First-principles data

r2SCAN+rVV10 predicts that LiTl2LaCl6 in P21/c has a mean Bader atomic volume of lithium of 3.7 Å^3, a mean Bader atomic volume of thallium of 31.3 Å^3, a mean Bader atomic volume of lanthanum of 20.2 Å^3 and a mean Bader atomic volume of chlorine of 31.8 Å^3.
r2SCAN+rVV10 predicts that the corundum-type Ga2O3(01−12)–Ru(0001) interface (remark: this method failed a lab check: a work of adhesion's change between two substrates) has a work of separation (WoS) of 1.95 J m⁻², a work of adhesion (capped at twice the metal surface energy) of 1.95 J m⁻² and a contact angle of 113 °.
HSE predicts that the Au_i defect in La3Au3Bi4 in I-43d has a (+/0) defect level above the top of the valence band of 0.77 eV and a (+/0) defect level below the bottom of the conduction band of 0.00 eV.
GGA-PBEsol predicts that Fr2NaTlF6 in Fm-3m has a G_H of 18.41 GPa, a Young's modulus (Voigt–Reuss–Hill average) of 47.25 GPa, a C11 of 59.54 GPa, a C12 of 24.70 GPa and a C44 of 19.11 GPa.